Simulation summary

Compound & Space group & Method & Result \\
\hline
CaMgIn4 & Immm, orthorhombic & r²SCAN & nearest neighbours (In–In) 2.91 Å; nearest neighbours (Mg–In) 3.15 Å; nearest neighbours (Ca–In) 3.36 Å \\
LaMg6Si2 & P4/mmm, tetragonal & r²SCAN & nearest neighbours (Si–Si) 2.38 Å; nearest neighbours (Mg–Si) 2.74 Å; nearest neighbours (Mg–Mg) 3.08 Å; nearest neighbours (La–Si) 3.30 Å \\
AgBiOSe & P4/nmm, tetragonal & r²SCAN & nearest neighbours (Bi–O) 2.34 Å; nearest neighbours (Ag–Se) 2.78 Å \\
Li5SbS4 & Immm, orthorhombic & r²SCAN & nearest neighbours (Li–S) 2.42 Å; nearest neighbours (Sb–S) 2.73 Å \\
Li2Sn3(P2O7)2 & P-1, triclinic & r²SCAN & nearest neighbours (P–O) 1.51 Å; nearest neighbours (Li–O) 1.94 Å; nearest neighbours (Sn–O) 2.12 Å \\
AgPd3F9 & C2/c, monoclinic & r²SCAN & nearest neighbours (Pd–F) 1.94 Å; nearest neighbours (Ag–F) 2.15 Å \\
Y6NiSb2 & P-62m, hexagonal & r²SCAN+rVV10 & nearest neighbours (Y–Ni) 2.83 Å; nearest neighbours (Y–Sb) 3.23 Å \\
AuGaCr4S8 & F-43m, cubic & r²SCAN & nearest neighbours (Ga–S) 2.32 Å; nearest neighbours (Cr–S) 2.36 Å; nearest neighbours (Au–S) 2.42 Å \\